| formula | symmetry | theory | result |
|---|---|---|---|
| V2Rh3Ir3 | Pmmm | DFT (r2SCAN) | V 3d partial density of states at the Fermi level per eV per V atom 0.54; Rh 4d partial density of states at the Fermi level per eV per Rh atom 0.36; Ir 5d partial density of states at the Fermi level per eV per Ir atom 0.40 |
| Y$_{2}$Cu$_{2}$Si$_{3}$ | No. 63 | DFT (r2SCAN) | Y 4d partial density of states at the Fermi level per eV per Y atom 0.36; Cu 3d partial density of states at the Fermi level per eV per Cu atom 0.064; Si 3p partial density of states at the Fermi level per eV per Si atom 0.15 |
| ordered Pd$_{3}$Te$_{0.5}$Se$_{0.5}$ | No. 38 | DFT (r2SCAN) | Pd 4d partial density of states at the Fermi level per eV per Pd atom 0.37; Te 5s partial density of states at the Fermi level per eV per Te atom 0.067; Te 5p partial density of states at the Fermi level per eV per Te atom 0.42; Se 4p partial density of states at the Fermi level per eV per Se atom 0.53 |
| Cs2PbBi | Pbcm | r2SCAN+rVV10 | Pb 6s partial density of states at the Fermi level per eV per Pb atom 0.038; Pb 6p partial density of states at the Fermi level per eV per Pb atom 0.33; Bi 6s partial density of states at the Fermi level per eV per Bi atom 0.003; Bi 6p partial density of states at the Fermi level per eV per Bi atom 0.097 |
| ZrAu$_{2}$Zn$_{2}$ | No. 63 | DFT (r2SCAN) | Zr 4d partial density of states at the Fermi level per eV per Zr atom 0.84; Au 5d partial density of states at the Fermi level per eV per Au atom 0.076; Zn 3d partial density of states at the Fermi level per eV per Zn atom 0.006 |
| C1b MnPtSn | - | DFT (r2SCAN) | Mn 3d partial density of states at the Fermi level per eV per Mn atom 0.50; Pt 5d partial density of states at the Fermi level per eV per Pt atom 0.25; Sn 5s partial density of states at the Fermi level per eV per Sn atom 0.058; Sn 5p partial density of states at the Fermi level per eV per Sn atom 0.64 |
| Ca3Zn8Sn3 | Immm | DFT (r2SCAN) | Ca 3d partial density of states at the Fermi level per eV per Ca atom 0.49; Zn 3d partial density of states at the Fermi level per eV per Zn atom 0.007; Sn 5s partial density of states at the Fermi level per eV per Sn atom 0.047; Sn 5p partial density of states at the Fermi level per eV per Sn atom 0.34 |
| Ca$_{2}$Cu$_{2}$Sn$_{3}$ | No. 12 | DFT (r2SCAN) | Ca 3d partial density of states at the Fermi level per eV per Ca atom 0.49; Cu 3d partial density of states at the Fermi level per eV per Cu atom 0.11; Sn 5s partial density of states at the Fermi level per eV per Sn atom 0.077; Sn 5p partial density of states at the Fermi level per eV per Sn atom 0.45 |
| YIrZn2 | Pnma | DFT (r2SCAN) | Y 4d partial density of states at the Fermi level per eV per Y atom 0.70; Ir 5d partial density of states at the Fermi level per eV per Ir atom 0.38; Zn 3d partial density of states at the Fermi level per eV per Zn atom 0.014 |
| Y$_{2}$ZnSb | No. 38 | r2SCAN+rVV10 | Y 4d partial density of states at the Fermi level per eV per Y atom 1.04; Zn 3d partial density of states at the Fermi level per eV per Zn atom 0.015; Sb 5s partial density of states at the Fermi level per eV per Sb atom 0.006; Sb 5p partial density of states at the Fermi level per eV per Sb atom 0.064 |
| La$_{2}$Zn$_{5}$Ga$_{3}$ | No. 72 | DFT (r2SCAN) | La 5d partial density of states at the Fermi level per eV per La atom 0.60; La 4f partial density of states at the Fermi level per eV per La atom 0.072; Zn 3d partial density of states at the Fermi level per eV per Zn atom 0.009; Ga 4s partial density of states at the Fermi level per eV per Ga atom 0.021; Ga 4p partial density of states at the Fermi level per eV per Ga atom 0.26 |
| Y$_{4}$ScSe$_{5}$ | No. 87 | DFT (r2SCAN) | Y 4d partial density of states at the Fermi level per eV per Y atom 0.78; Sc 3d partial density of states at the Fermi level per eV per Sc atom 1.25; Se 4p partial density of states at the Fermi level per eV per Se atom 0.074 |